At the DFT (r2SCAN) level, BaErAgS3 in C2/m shows a G-modulus of 31 GPa and an elastic modulus of 79 GPa.
At the DFT (r2SCAN) level, ordered Mg0.5Zn0.5BeSe0.5S1.5 in Cm shows an electron band mass of 0.43 m0.
According to DFT (PBEsol), GaBAs2 in Pmc21 has a cell volume per atom of 17.8 Å^3/atom.
At the PBEsol+DMFT level, Sc2CoGa in P4/mmm shows a maximum long-time d-shell magnetic moment in the paramagnetic phase of 0.421 μB, a max. d-shell μ_inst of 1.482 μB and a quasiparticle mass enhancement of 1.517.